formula & space group & functional & E(VB) − E(VB−1) [eV] \\
\hline
Rb$_{6}$I$_{2}$BrCl$_{3}$ & No. 12 & r2SCAN+rVV10 & 0.05 \\
Cs2Be3S4 & Ibam & r²SCAN & 0.03 \\
Tl$_{2}$SrCaBr$_{6}$ & No. 146 & r2SCAN+rVV10 & 0.01 \\
CsK$_{2}$NpO$_{5}$ & No. 71 & r²SCAN & 0.01 \\